Formula & Symmetry & Method & min. optical phonon freq. at Γ (imag. as negative) [cm^-1] \\
\hline
Hf4S5Te3 & Pm & rVV10 & 18.42 \\
LaIrGe & P63/mmc & MACE-MPA-0 (machine-learned potential) & 31.01 \\